Calculated properties

| Formula | Symmetry | Theory | Result |
|---|---|---|---|
| Ra2SnTe2S2 | P21/m, #11 | r²SCAN+rVV10 | mean atomic volume 35.3 Å³/atom |
| Ta2Rh6B | Fm-3m, #225 | DFT-r2SCAN | bulk modulus B 279 GPa |